1. triclinic As$_{2}$Fe$_{2}$SeTe (P$\bar{1}$, no. 2): GGA-PBEsol conventional cell volume (12 atoms) 197.1 Å³
2. SiGe (Pm): Tersoff (force field) conventional cell volume 170.2 Å³, number of formula units Z 4
3. tetragonal Li$_{2}$O$_{4}$SrTi (I$\bar{4}$2m, no. 121): r²SCAN conventional cell volume 192.2 Å³, number of atoms in the cell 16
4. CuV2O5 (Cmcm): PBE+U conventional cell volume (Z = 4) 430.7 Å³, volume per atom 13.46 Å³
5. rhombohedral As$_{3}$Ga$_{7}$P$_{2}$Sb$_{2}$ (R3m, no. 160): r²SCAN conventional cell volume (hexagonal axes, 42 atoms) 995.1 Å³, volume per atom 23.69 Å³
6. monoclinic HgMoO$_{4}$ (C2/c, no. 15): HSE conventional cell volume (24 atoms) 339.8 Å³
7. tetragonal InNSc$_{2}$Y (P4/mmm, no. 123): GGA-PBEsol conventional cell volume 93.63 Å³, number of formula units Z 1
8. tetragonal CoFe$_{12}$Pt$_{3}$ (P4/mmm, no. 123): PET-OMat-S (machine-learned potential) conventional cell volume 203.5 Å³, number of atoms in the cell 16